DFT results

Crystal, Symmetry, Theory, Result
LaScAl2O6, Imm2, r2SCAN, volume of the conventional unit cell 205.4 Å³; number of atoms in the cell 20; volume per atom 10.27 Å³
Si8GeC5Sn2, P3m1, r2SCAN, volume of the conventional unit cell 247.1 Å³; number of formula units Z 1
HfGeS, I4/mmm, r2SCAN, volume of the conventional unit cell 209.0 Å³; number of formula units Z 4
TiV2O4, Cmmm, r2SCAN+U, volume of the conventional unit cell 154.7 Å³; number of atoms in the cell 14